Simulation summary

[DFT-r2SCAN] Co3 O1 Rh1 (Pm-3m): volume of the conventional unit cell = 56.37 Å³, number of atoms in the cell = 5
[r2SCAN+rVV10] Ag1 Br1 Cl3 Tl2 (Amm2): volume of the conventional unit cell (Z = 2) = 434.0 Å³
[PET-MAD-S 1.6 (machine-learned potential)] zinc-blende CdTe: volume of the conventional unit cell = 281.7 Å³, number of atoms in the cell = 8, volume per atom = 35.21 Å³
[HISS] TaRuFeAl (F-43m): volume of the conventional unit cell = 215.5 Å³, number of atoms in the cell = 16, volume per atom = 13.47 Å³
[r2SCAN+SOC] Ba1 Mo2 O8 Sr1 (Pm): volume of the conventional unit cell = 196.3 Å³, number of formula units Z = 1
[DFT-r2SCAN] Ir2 La3 Pd2 Sn4 (Immm): volume of the conventional unit cell = 532.2 Å³, number of atoms in the cell = 22
[r2SCAN+U+rVV10] layered Li2MnO3: volume of the conventional unit cell = 195.4 Å³, number of formula units Z = 4
[DFT-r2SCAN] Ni5 Rh6 Ru1 (Cmmm): volume of the conventional unit cell (Z = 2) = 302.4 Å³